Calculated properties

Formula	Symmetry	Theory	S–neighbour distance averaged over the 4 closest atoms [Å]	Se–neighbour distance averaged over the 4 closest atoms [Å]
Li2Ga2SeS3	C2	r2SCAN	2.362	2.465